DFT results

r2SCAN predicts that LaSbAl2O6 in I-42m has a conventional cell volume (Z = 2) of 212.9 Å³.
rVV10 predicts that monoclinic strontium lead oxide SrPb₃O₄ in Pm, #6 has a conventional cell volume (Z = 1) of 149.5 Å³.
r2SCAN+D3(BJ) gives trigonal tantalum tin sulfide Ta₂Sn₃S₁₀ in P-3m1, #164 a conventional cell volume of 321.9 Å³ and a number of formula units Z of 1.
PBE gives rhombohedral scandium aluminum nitride Sc₆AlN₇ in R-3m, #166 a conventional cell volume (hexagonal axes) of 464.3 Å³ and a number of atoms in the cell of 42.
r2SCAN+rVV10 gives orthorhombic GeSe₄Si in Pmna, #53 a conventional cell volume of 635.8 Å³ and a number of atoms in the cell of 24.
HSE06 predicts that tetragonal yttrium lutetium vanadium oxide YLuV₂O₈ in I-4m2, #119 has a conventional cell volume (24 atoms) of 312.6 Å³.
SevenNet-0 (machine-learned potential) predicts that monoclinic MgS₂Te₂Zn₃ in Pm, #6 has a conventional cell volume of 203.6 Å³ and a number of formula units Z of 1.
r2SCAN gives tetragonal potassium metaborate in I-42d, #122 a conventional cell volume of 160.0 Å³, a number of formula units Z of 4 and a volume per atom of 10.00 Å³.
PET-OMat-S (machine-learned potential) predicts that tetragonal SbSe₃Sm₄ in I4/mmm, #139 has a conventional cell volume of 436.0 Å³ and a number of atoms in the cell of 16.
HSE06 predicts that tetragonal cesium rubidium palladium hydride CsRb₃Pd₂H₈ in P-4, #81 has a conventional cell volume of 313.1 Å³, a number of formula units Z of 1 and a volume per atom of 22.36 Å³.
r2SCAN+SOC gives monoclinic CaYPt₂ intermetallic in C2, #5 a conventional cell volume of 179.1 Å³, a number of formula units Z of 2 and a volume per atom of 22.38 Å³.
r2SCAN+rVV10 gives monoclinic HfI₂S₂ in C2/m, #12 a conventional cell volume (Z = 4) of 621.0 Å³ and a volume per atom of 31.05 Å³.
r2SCAN+rVV10 gives orthorhombic strontium bismuth telluride SrBi₂Te₄ in Cmcm, #63 a conventional cell volume (Z = 4) of 1000 Å³ and a volume per atom of 35.72 Å³.
r2SCAN gives Sr6Ni2Sn in Immm a conventional cell volume (Z = 4) of 1245 Å³.
PBEsol predicts that Al2Ir in Pmmm has a conventional cell volume of 84.70 Å³ and a number of atoms in the cell of 6.
r2SCAN gives hexagonal rhodium tin germanide Rh₃Sn₂Ge in P-6, #174 a conventional cell volume (6 atoms) of 110.5 Å³ and a volume per atom of 18.41 Å³.